DFT results

r2SCAN gives monoclinic Ba2Pt2In in C2/c an enthalpy of formation of -0.85 eV atom⁻¹.

HSE06 + SOC predicts that rhombohedral Sn3As2Te2S4 in R-3m has an intrinsic carrier concentration at room temperature of 2e+17 per cm³, an intrinsic carrier concentration at 600 K of 3.6e+18 per cm³ and an intrinsic carrier concentration at 900 K of 1.5e+19 per cm³.

r²SCAN+U gives orthorhombic GdMnGe2O7 in Cmme a hole effective mass along the c axis of 1.4 mₑ, an effective hole mass parallel to b of 2.1 mₑ and a hole effective mass along [100] of 11 mₑ.

r2SCAN gives orthorhombic EuScO3 in Pnma an O 2p orbital occupancy per atom of 4.9 and a mean energy of the filled oxygen 2p states measured from the valence band edge of -1.99 eV.

r2SCAN gives a crystalline Ta3WN4 gate electrode on a-ZrO2, with 2 interfacial O atoms per nm² (remark: a learned potential made the glass) a metal work function after separation from the dielectric of 5.701 eV and a W_sep (unrelaxed) of 2.217 J m-2.

r²SCAN+U+rVV10 gives trigonal Mn2PdO6 in P-31m an area-normalized exfoliation energy of 21.9 meV/Å², an E_exf per atom of 54 meV atom⁻¹, an exfoliation energy for a more favorable stacking order of 22.6 meV/Å² and an ionisation energy of the monolayer of 8.68 eV.

r²SCAN + SOC predicts that monoclinic Ge(TeO3)2 in P2_1/c has a spin-orbit-induced spin splitting in the valence band of 0.00 meV, a VB spin-splitting coefficient α of 0.00 eV Å, a spin-splitting energy ΔE (CB) of 0.00 meV and a conduction band spin splitting parameter α_c of 0.00 eV Å.

r²SCAN+U gives monoclinic MgNiGe2O6 in C2/c a r.m.s. amplitude of vibration of germanium parallel to the a axis at 298 K of 0.064 Å, a Ge rms displacement from equilibrium along b, ⟨u_b²⟩^(1/2), at 298 K of 0.070 Å, a Ge c-axis RMS displacement at 298 K of 0.069 Å, a r.m.s. amplitude of vibration of oxygen parallel to the a axis at 298 K of 0.089 Å, an O rms displacement from equilibrium along b, ⟨u_b²⟩^(1/2), at 298 K of 0.091 Å and an O c-axis RMS displacement at 298 K of 0.084 Å.

r2SCAN predicts that monoclinic Eu6Mg7H26 in C2/m has a calculated direct band gap of 0.59 eV.

PBEsol gives monoclinic Sr2Ta2O7 in C2/m a hole effective mass (harmonic mean over directions) of 1.661 mₑ, a shear modulus (VRH average) of 25.71 GPa, a Hill Young's modulus E_H of 70.35 GPa, a Hill-averaged Poisson ratio of 0.368 and a polycrystalline longitudinal sound velocity of 4.703 km/s.

r2SCAN predicts that tetragonal Ba2RhN2 in I4/mmm has a PDOS(E_F) of barium 5d orbitals per eV per atom of Ba of 0.29, a PDOS(E_F) of rhodium 4d orbitals per eV per atom of Rh of 1.30 and a PDOS(E_F) of nitrogen 2p orbitals per eV per atom of N of 0.69.

r2SCAN predicts that a neutral Cu-site vacancy (V_{Cu}) (site 1 of 3) in tetragonal Cu5S4 in I-42m (36-atom cell, Cu-rich) (remark: doubtful: it includes the strain energy of another functional's geometry) has an E_form of 0.15 eV.

r2SCAN predicts that monoclinic Sc6Ge2PS3 in C2/m has an avg. Im ε_inter for λ from 800 to 2500 nm of 10.

HSE06 predicts that rhombohedral Cs2Pb(CO3)2 in R-3m has a calculated band gap of 5.21 eV.

r²SCAN+U predicts that tetragonal TlFe(PO4)2 in I-4m2 has an unsigned on-site spin magnetic moment (Fe, w/ SOC) of 4.16 μB.

r2SCAN gives Ca2YSbO6 in Pc a powder SHG coefficient of 1.09 pm/V, a largest nonlinear optical coefficient d with fundamental and second harmonic polarised in the same direction of 1.63 pm/V and a nonlinear optical Miller delta δ_M of 0.057 pm/V.

r2SCAN predicts that tetragonal Y2Ir3CuSi4 in P-4m2 has an elastic stiffness C11 of 239 GPa, an elastic stiffness C12 of 117 GPa, an elastic stiffness C13 of 147 GPa, an elastic stiffness C33 of 256 GPa, an elastic stiffness C44 of 71.8 GPa and an elastic stiffness C66 of 26.5 GPa.

HSE06 gives hexagonal Rb2Zn2AsP in P-6m2 (1 + 1 superlattice) a hole effective mass (harmonic mean over directions) of 0.183 mₑ.

r2SCAN predicts that tetragonal Pd14AgSn in P4/mmm has a zz component of the Ag electric-field-gradient tensor in its principal axis system of 0.25 ×10²¹ V/m², an electric field gradient asymmetry η at the silver nucleus of 0.00, a zz component of the Sn electric-field-gradient tensor in its principal axis system of -1.34 ×10²¹ V/m² and an electric field gradient asymmetry η at the tin nucleus of 0.00.

r²SCAN with HSE06 band edges predicts that F substituting for S (F_{S}) in tetragonal YPS4 in I4_1/acd (site 32g at 0.09 0.11 0.0) has a ZPL of the conduction-band-to-defect transition (initial charge state 0) of 1.69 eV, a relaxation energy E_rel (electron capture, initial charge 0) of 0.88 eV, a mean phonon energy of the q → q − 1 electron-capture transition with q = 0 of 39 meV, a HR factor S, lower limit (e⁻ capture, charge state 0) of 22.8, a classical activation energy for non-radiative electron capture by a centre of charge 0 of 0.18 eV and a luminescence peak if a centre of charge 0 captures an electron radiatively of 0.81 eV.

r2SCAN predicts that triclinic Ge3(PO4)F3 in P1 (remark: signs depend on the cell's orientation) has a d16 coefficient for second-harmonic generation of -0.27 pm/V, a d12 coefficient for second-harmonic generation of 0.13 pm/V, a d22 coefficient for second-harmonic generation of -0.04 pm/V and a d14 coefficient for second-harmonic generation of 0.04 pm/V.

a fit to the RPA's screening (on r²SCAN's bands) predicts that LaCd3(CN2)2F5 in Cm has a range-separation parameter of 1.39 Å⁻¹.

r²SCAN+rVV10 predicts that orthorhombic ZnAlAsSe in Pmm2 has a mass density of 4.52 g cm⁻³ and a cohesive energy of 3.48 eV atom⁻¹.

the study of a defect (r²SCAN+rVV10, against HSE06's band edges) predicts that P substituting for S (P_{S}) in rhombohedral KYS2 in R-3m has a defect formation energy E_f (E_F at midgap, most favorable chemical potentials) of 1.33 eV.